DFT-r2SCAN run on Ho2RhSi3 [P6_3/mmc, No. 194] finished: unscreened Drude plasma frequency ħω_p = 2.90 eV, minimum principal-axis bare plasma energy ħω_p,min = 2.85 eV, energy of the lowest plasmon mode = 16.59 eV, αs (opaque sample) = 48 %, T_lum (film thickness 10 nm) = 25 %, width of the hyperbolic region = 0.00 eV
DFT-r2SCAN run on La6Zn2Al [Immm, No. 71] finished: unscreened Drude plasma frequency ħω_p = 1.83 eV, energy of the lowest plasmon mode = 11.16 eV, quasi-static Q_LSPR (−ε1/ε2) at 633 nm = 0.55, αs (opaque sample) = 33 %, T_lum (film thickness 10 nm) = 24 %, width of the hyperbolic region = 0.00 eV
DFT-r2SCAN run on Sr2HfIrO6 [Fm-3m, No. 225] finished: unscreened Drude plasma frequency ħω_p = 2.14 eV, energy of the lowest plasmon mode = 1.05 eV, extent of the optically clear region above the plasmon energy = 2.17 eV, αs (opaque sample) = 80 %, T_lum (film thickness 10 nm) = 96 %, mean ε2 over 800–2500 nm (interband only, no Drude term) = 0.20
r²SCAN+rVV10 run on CaSc4Sb5 [Immm] finished: unscreened Drude plasma frequency ħω_p = 2.68 eV, minimum principal-axis bare plasma energy ħω_p,min = 1.94 eV, energy of the lowest plasmon mode = 15.23 eV, αs (opaque sample) = 57 %, T_lum (film thickness 10 nm) = 34 %, width of the hyperbolic region = 0.00 eV
DFT-r2SCAN run on MnRuRhGa [F-43m, No. 216] finished: unscreened Drude plasma frequency ħω_p = 3.52 eV, energy of the lowest plasmon mode = 17.09 eV, αs (opaque sample) = 44 %, T_lum (film thickness 10 nm) = 20 %, mean ε2 over 800–2500 nm (interband only, no Drude term) = 33
DFT-r2SCAN run on SrPtZn2Al [Imm2, No. 44] finished: unscreened Drude plasma frequency ħω_p = 5.35 eV, minimum principal-axis bare plasma energy ħω_p,min = 4.03 eV, energy of the lowest plasmon mode = 11.01 eV, quasi-static Q_LSPR (−ε1/ε2) at 633 nm = 1.0, αs (opaque sample) = 28 %, T_lum (film thickness 10 nm) = 30 %
DFT-r2SCAN run on MgPt4CuGa2 [R-3m, No. 166] finished: unscreened Drude plasma frequency ħω_p = 6.69 eV, minimum principal-axis bare plasma energy ħω_p,min = 6.11 eV, energy of the lowest plasmon mode = 19.02 eV, quasi-static Q_LSPR (−ε1/ε2) at 633 nm = 0.42, αs (opaque sample) = 35 %, T_lum (film thickness 10 nm) = 38 %
DFT-r2SCAN run on Ca2Pt5Ga4 [Fmmm] finished: unscreened Drude plasma frequency ħω_p = 3.93 eV, minimum principal-axis bare plasma energy ħω_p,min = 2.54 eV, energy of the lowest plasmon mode = 12.69 eV, quasi-static Q_LSPR (−ε1/ε2) at 633 nm = 0.57, αs (opaque sample) = 40 %
DFT-r2SCAN run on TaCuSn2 [P4/nmm] finished: unscreened Drude plasma frequency ħω_p = 1.81 eV, minimum principal-axis bare plasma energy ħω_p,min = 1.35 eV, energy of the lowest plasmon mode = 16.30 eV, αs (opaque sample) = 45 %, T_lum (film thickness 10 nm) = 15 %, width of the hyperbolic region = 0.00 eV
DFT-r2SCAN run on Gd3InN [Pm-3m] finished: unscreened Drude plasma frequency ħω_p = 2.75 eV, energy of the lowest plasmon mode = 13.04 eV, αs (opaque sample) = 54 %, T_lum (film thickness 10 nm) = 21 %, mean ε2 over 800–2500 nm (interband only, no Drude term) = 12
DFT-r2SCAN run on Pd15Cu4Ag [P4/mmm, No. 123] finished: unscreened Drude plasma frequency ħω_p = 6.28 eV, minimum principal-axis bare plasma energy ħω_p,min = 6.07 eV, energy of the lowest plasmon mode = 7.56 eV, quasi-static Q_LSPR (−ε1/ε2) at 633 nm = 0.70, αs (opaque sample) = 27 %, T_lum (film thickness 10 nm) = 24 %
DFT-r2SCAN run on Ca2NiCu2 [Immm] finished: unscreened Drude plasma frequency ħω_p = 4.72 eV, minimum principal-axis bare plasma energy ħω_p,min = 3.76 eV, energy of the lowest plasmon mode = 7.29 eV, quasi-static Q_LSPR (−ε1/ε2) at 633 nm = 0.61, αs (opaque sample) = 39 %, T_lum (film thickness 10 nm) = 37 %
DFT-r2SCAN run on MgZn7 [Fm-3m, No. 225] finished: unscreened Drude plasma frequency ħω_p = 10.07 eV, energy of the lowest plasmon mode = 11.85 eV, quasi-static Q_LSPR (−ε1/ε2) at 633 nm = 4.0, αs (opaque sample) = 9 %, T_lum (film thickness 10 nm) = 20 %, mean ε2 over 800–2500 nm (interband only, no Drude term) = 59
DFT-r2SCAN run on Li4Cd [C2/m, No. 12] finished: unscreened Drude plasma frequency ħω_p = 6.35 eV, minimum principal-axis bare plasma energy ħω_p,min = 6.26 eV, energy of the lowest plasmon mode = 8.20 eV, quasi-static Q_LSPR (−ε1/ε2) at 633 nm = 4.4, αs (opaque sample) = 17 %, T_lum (film thickness 10 nm) = 65 %
DFT-r2SCAN run on Sc2HfAuN [P4/mmm, No. 123] finished: unscreened Drude plasma frequency ħω_p = 2.48 eV, energy of the lowest plasmon mode = 9.62 eV, αs (opaque sample) = 54 %, T_lum (film thickness 10 nm) = 24 %, width of the hyperbolic region = 0.00 eV, mean ε2 over 800–2500 nm (interband only, no Drude term) = 18
DFT-r2SCAN run on SrMg9Ga3 [C2/m] finished: unscreened Drude plasma frequency ħω_p = 5.09 eV, minimum principal-axis bare plasma energy ħω_p,min = 4.28 eV, energy of the lowest plasmon mode = 11.60 eV, quasi-static Q_LSPR (−ε1/ε2) at 633 nm = 1.1, αs (opaque sample) = 21 %, T_lum (film thickness 10 nm) = 19 %